First-principles data

With r2SCAN, we obtain for Ni2CoTe2 in Ibam a lightness in the CIE L*a*b* color space of 80, a CIELAB a* of 2, a CIELAB yellow-blue coordinate b* of 4 and a chroma (C*ab) of 4.

Calculations on Sc₃VRu₄ in P4/mmm with r2SCAN yield a lightness in the CIE L*a*b* color space of 80, a CIELAB a* of -1, a CIELAB yellow-blue coordinate b* of 3 and a chroma (C*ab) of 3.

Calculations on MnNi₂Zn₂ in C2/m with r2SCAN yield a lightness in the CIE L*a*b* color space of 78, a CIELAB a* of 0.00, a CIELAB yellow-blue coordinate b* of 1 and a chroma (C*ab) of 1.

With r2SCAN, we obtain for HfCo2B2 in I4/mmm a lightness in the CIE L*a*b* color space of 80, a CIELAB a* of 1, a CIELAB yellow-blue coordinate b* of 7 and a chroma (C*ab) of 7.